Computed values

crystal	symmetry	system	theory	remark	result	experiment
Er2CI2	P-3m1	-	r²SCAN+rVV10	-	energy of formation -1.23 eV/atom	-
scheelite-type BaWO4	I41/a	at 600 K	r2SCAN meta-GGA	-	lattice thermal conductivity within one 100 nm grain (a) 1.3 W/(m K); lattice thermal conductivity within one 100 nm grain (b) 1.3 W/(m K); lattice thermal conductivity within one 100 nm grain (c) 1.1 W/(m K)	-
Pb6CdSTe6	R3m	-1.5% biaxial strain in the (0001) plane	MACE-MPA-0 (machine-learned potential)	-	lowest optical phonon at the zone centre (negative if imaginary) 19.83 cm⁻¹	-
Bi$_2$Mg$_4$O$_9$	P$\bar{3}$c1, #165	N$_{\mathrm{O}}$, 6f site at (0.3, 0, 0.25)	r²SCAN with HSE06 band edges	-	zero phonon line (hole capture at charge -1) 2.24 eV; relaxation energy (hole capture at charge -1) 0.84 eV; mean phonon energy (hole capture at charge -1) 55 meV; lower bound on the Huang Rhys factor (hole capture at charge -1) 15.3; classical barrier to nonradiative capture (hole capture at charge -1) 0.58 eV; emission peak if radiative (hole capture at charge -1) 1.40 eV	-
MgAl$_2$SnO$_6$	R3, #146	-	DFT (PBEsol)	-	calculated band gap 3.28 eV	-
Ca$_3$NiCu$_2$Al$_6$	R$\bar{3}$m, #166	-	r2SCAN meta-GGA	-	unscreened plasma energy of free electrons 4.42 eV; least unscreened plasma energy over polarisations 3.93 eV; lowest plasmon 13.71 eV; plasmonic quality −ε1/ε2 at 633 nm 0.60; sunlight absorbed by an opaque piece 37 %; daylight through a 10 nm film 28 %	-
CrFe	P4/nmm, #129	-	r2SCAN meta-GGA	-	wavelength (dip in reflectance) 500 nm; reflectance (dip in reflectance) 55 %	-
Pb$_3$MgS$_4$	Pm$\bar{3}$m, #221	-	r²SCAN+rVV10	-	net moment 0.00 μB/atom	-
SrCa$_2$MgNi	P4/mmm, #123	-	r2SCAN meta-GGA	-	net moment 0.11 μB/atom	-
amorphous Hf54Si36Al10 oxide	-	-	r²SCAN+rVV10	a learned potential made the glass	Cahill-Pohl minimum thermal conductivity at 300 K 0.94 W/(m K); Cahill-Pohl minimum thermal conductivity at high temperature 1.0 W/(m K); longitudinal speed of sound 4.84 km/s; transverse speed of sound 2.68 km/s	-
Sr2MgRh4As3	P-4m2	-	r2SCAN meta-GGA	-	absorption of a small sphere in water (400 to 700 nm) 22 μm²/μm³; absorption of a small sphere in water (700 to 1350 nm) 6.1 μm²/μm³	-
CdZnS$_2$	Pna2$_1$, #33	S$_{\mathrm{i}}$	r²SCAN with HSE06 band edges	-	transition level above valence band (+2/+1) 0.27 eV; transition level below conduction band (+2/+1) 2.42 eV; transition level above valence band (+1/0) 0.68 eV; transition level below conduction band (+1/0) 2.00 eV; transition level above valence band (0/-2) 2.64 eV; transition level below conduction band (0/-2) 0.05 eV	-
orthorhombic barium disilicate	-	Ba$_{\mathrm{i}}$	r²SCAN with HSE06 band edges	further charges may be stable	unpaired electrons (charge +2) 0.00; unpaired electrons (charge +1) 1	-
Cu2AlBS4	I-4	self-trapped electron	r2SCAN meta-GGA	no self-trapped carrier was found	trapping energy 0.00 eV	-
Ba2LaTaO6	R-3	+1.2% biaxial strain in the (10-10) plane	DFT (PBEsol)	-	calculated band gap 3.56 eV	-
PbC$_{10}$N$_2$H$_8$Br$_2$	C2/m, #12	-	r²SCAN+rVV10	-	energy above hull 192 meV/atom; cohesive energy 4.97 eV/atom; density 2.83 g/cm³; formation energy with spin-orbit coupling -0.108 eV/atom	-
Sm$_3$CuGeS$_7$	P6$_3$, #173	-	r²SCAN shifted to the HSE06 gap	-	refractive index at long wavelengths 2.60; electronic permittivity 6.76; refractive index at 589 nm 2.77; birefringence at long wavelengths 0.072; birefringence at 589 nm 0.099; Abbe number 12	-
NaLi$_3$SiO$_4$	I4$_1$/a, #88	Al$_{\mathrm{Si}}$	r²SCAN with HSE06 band edges	further charges may be stable	emission width at 300 K (electron capture at charge 0) 0.78 eV	-
InGaAlN$_3$	P3m1, #156	(11$\bar{2}$0) biaxial strain, ε = -1%	r2SCAN meta-GGA	-	strain normal to the (11-20) plane 0.669 %	-
C$_{11}$H$_{14}$N$_2$O$_5$	P2$_1$, #4	-	r²SCAN+rVV10	-	elastic constant (C44) 9.1 GPa; elastic constant (C55) 4.4 GPa; elastic constant (C66) 11.7 GPa; elastic constant (C15) 2.4 GPa; elastic constant (C25) 0.4 GPa; elastic constant (C35) 2.1 GPa	-
Mg$_2$ZnS$_3$	Cc, #9	-	r²SCAN+rVV10	-	lattice thermal conductivity in its best direction at 300 K by the Boltzmann equation in r2SCAN 13.95 W/(m K)	-
VFe$_2$Ni$_5$	I4/mmm, #139	-	DFT (PBEsol)	doubtful	elastic constant C13 172.2 GPa; elastic constant C33 330.9 GPa; elastic constant C44 149.7 GPa; largest spin moment on one atom 2.413 μB; Poisson's ratio (Hill average) 0.291; longitudinal speed of sound in a polycrystal 6.413 km/s	-
VWAl	P3m1	-	r2SCAN meta-GGA	-	states at Fermi level with spin-orbit coupling 0.31 per eV per atom; cohesive energy with spin-orbit coupling 5.44 eV/atom	-
Ca$_2$IrGe$_3$	Fmmm, #69	-	r2SCAN meta-GGA	-	calculated band gap 0.00 eV	-
Ti3B8O6N8	P-1	-	HSE06 hybrid DFT	-	calculated least direct gap 3.77 eV	-
Ca$_2$HfN$_2$	R$\bar{3}$m, #166	-	r²SCAN+rVV10	-	net moment 0.00 μB/atom	-
SbSBr	Pnma	on the r2SCAN+rVV10 structure	evGW0	-	calculated least direct gap 2.93 eV	band gap = 2.2 eV (single crystal, photoconductivity spectrum)
Ag(111) on corundum-type Al$_2$O$_3$(01$\bar{1}$2)	-	-	r²SCAN+rVV10	this method failed a lab check: a work of adhesion's change between two substrates	work of separation 0.860 J/m²; work of adhesion (at most twice the metal's surface energy) 0.861 J/m²; contact angle 108 degrees	Ag on Al2O3 (a-Al2O3): work of adhesion = 0.323 J/m² (liquid metal)
ScTa$_2$CN$_2$	R$\bar{3}$m, #166	-	r2SCAN meta-GGA	-	density 11.39 g/cm³; energy above competing phases 63 meV/atom; cohesive energy 7.60 eV/atom; states at Fermi level 0.41 per eV per atom	-
4H-silicon carbide	-	at 5 GPa	r²SCAN0	-	calculated smallest direct gap 5.427 eV	SiC (3C, F-43m) at ambient pressure: smallest direct gap = 5.8 eV (X5v-X1c critical point transition, assigned with band calculation, reflectivity)
Ba$_2$ZnAgN	P4/mmm, #123	-	SOGGA	-	lowest optical phonon at the zone centre (negative if imaginary) 31.02 cm⁻¹	-
CoCr4Te8	P-3m1	-	r2SCAN meta-GGA	-	shear modulus 23.8 GPa; Young's modulus 60.4 GPa; Poisson ratio 0.27; density 6.54 g/cm³; hydrostatic bulk modulus 41.9 GPa; universal anisotropy index 0.60	-